Simulation summary

triclinic PdSi3P2 (space group P1, no. 1) by r2SCAN -> bulk modulus 116 GPa